Simulation summary

With r2SCAN+rVV10, we obtain for PbNi2Br6 in P-31m, #162 a magnetization M of 0.44 μ_B/atom.
Calculations on Pb2HgSTeSe in Cm with r²SCAN yield a minimum optical phonon frequency ω_min at the Γ point (imaginary modes negative) of -78.90 1/cm.